When C9H12BIO5 (P-1, no. 2) is calculated with r2SCAN+rVV10, the absolute value of the nuclear quadrupole coupling constant of iodine is 1866 MHz and the highest ν_NQR(I) is 557 MHz.
When BaSbF6 (C2/m, no. 12) is calculated with r²SCAN, the absolute value of the nuclear quadrupole coupling constant of antimony is 0.491 MHz and the highest ν_NQR(Sb) is 0.147 MHz.
We ran r²SCAN on LaCuO3 (P4/mbm, no. 127) and found that its absolute value of the nuclear quadrupole coupling constant of copper is 0.161 MHz and its highest ν_NQR(Cu) is 0.081 MHz.
We ran r2SCAN+rVV10 on Mg(HF)2(AsF6)2 (P-1) and found that its absolute value of the nuclear quadrupole coupling constant of arsenic is 23.6 MHz, its highest ν_NQR(As) is 12.7 MHz, its EFG tensor eigenvalue Vzz for H is 3.20 ×10²¹ V/m², its asymmetry parameter of the electric field gradient at H is 0.02, its absolute value of the nuclear quadrupole coupling constant of hydrogen is 0.221 MHz and its highest ν_NQR(H) is 0.167 MHz.